compound, space group, system, functional, remark, defect formation energy at mid-gap [eV]
BGO (BGO), -, "interstitial O, under the most favorable growth conditions for the defect", r²SCAN with HSE06 band edges, further charges may be stable, 1.33
TiSi₂O₆, C2/c, "substitutional N impurity at the O site, 8f site at (0.12, 0.07, 0.63), most favorable growth conditions for the defect", r²SCAN with HSE06 band edges, further charges may be stable, 2.29
Cu₂Al₂TeSe₃, C2, "substitutional F impurity at the Se site, Wyckoff 4c, x = 0.25, y = 0.26, z = 0.75, in the chemical potential limit that most favors the defect", r²SCAN with HSE06 band edges, -, 2.16
ordered Ga₀.₂₅Al₀.₇₅N, Cm, "missing Ga atom, under the most favorable growth conditions for the defect", r²SCAN with HSE06 band edges, -, 6.68